Simulation summary

r2SCAN+rVV10 gives ScSiSe3 in R-3 a rigidity modulus of 20 GPa and an E of 51 GPa.